DFT results

Ca₂ScZrSb₄ (P2/m, #10) by r2SCAN+rVV10 → minimum zirconium–antimony bond distance d_min 2.93 Å, minimum scandium–antimony bond distance d_min 2.94 Å, minimum calcium–antimony bond distance d_min 3.15 Å
Fe₂Ni₆Rh (C2/m, #12) by r2SCAN meta-GGA → magnetization M 1.25 Bohr magnetons per atom
Co2Ni7 (P-31m) by r2SCAN meta-GGA → unscreened Drude plasma frequency ħω_p 6.44 eV, smallest principal value of unscreened ħω_p 6.10 eV, plasmonic figure of merit −ε′/ε″ at 633 nm 0.52, solar absorptivity of the opaque material 27 %, visible light transmittance of a 10 nm film 18 %, avg. Im ε_inter for λ from 800 to 2500 nm 40
Cu₂ZnSiSe₂S₂ (C2, #5), at 600 K by r2SCAN meta-GGA → phonon thermal conductivity (κph) 2.6 W/m-K, lattice thermal conductivity κl in the absence of isotopic disorder 2.6 W/m-K, lattice thermal conductivity κL for 100 nm grains 1.5 W/m-K, lattice heat diffusivity 1.2 mm²/s, volumetric specific heat at constant volume 2.08 MJ/(m³ K), heat-capacity-weighted anharmonic linewidth (% of frequency) 5.9
CdC₁₀N₂H₈Br₂ (Cmmm, #65) by r2SCAN+rVV10 → number of electrons in occupied 2p states per N atom 3.6, mean energy of the filled nitrogen 2p states measured from the valence band edge -4.55 eV, number of electrons in occupied 1s states per H atom 0.7, mean energy of the filled hydrogen 1s states measured from the valence band edge -6.12 eV, number of electrons in occupied 4d states per Cd atom 10, mean energy of the filled cadmium 4d states measured from the valence band edge -6.82 eV
Cu2SbF8 (C2/m) by r2SCAN+U → current spin polarisation P -100 %
NbW₃S₃Se₅ (P3m1, #156), Nb_W× defect (site 3 of 3), 36-atom cell by r2SCAN meta-GGA → density of states N(E) averaged over approximately EF ± 0.4 eV 0.336 states/eV per atom
Au₂InGaTe₄ (I4̄, #82) by r2SCAN+rVV10 → Te quadrupolar asymmetry parameter ηQ 0.82
TlCoNbSe₃ (P2₁/m, #11) by r2SCAN meta-GGA → V/N 23.3 Å³/atom
Ba₃NpN₄ (Pmn2₁, #31) by r2SCAN meta-GGA → ΔE to next VB (same spin) 0.33 eV
CoPdCu₂N (P4/mmm, #123), -1.5% biaxial strain in the (001) plane by PBEsol+DMFT (remark: doubtful: differences from other cells or methods may come from unequal k-meshes, smearings or other settings) → long-time d-shell moment in the paramagnet (maximum over sites) 1.336 μB, maximum short-time (τ = 0) d-shell moment 1.683 μB
rhombohedral GaF₃ (011̄2) grown on monoclinic ScTaO₄ (010) by r2SCAN+rVV10 with HSE06 band edges → band offset VBM(film) − VBM(substrate) -2.66 eV, band offset CBM(film) − CBM(substrate) -0.689 eV